When Hf-site Ca paired with Hf-site Sr in baddeleyite-type hafnium dioxide is calculated with HSE06 hybrid DFT, the binding energy (positive if they attract) (Fermi level at mid-gap) is -0.78 eV and the binding energy (positive if they attract) (Fermi level at the conduction band's bottom) is -0.78 eV.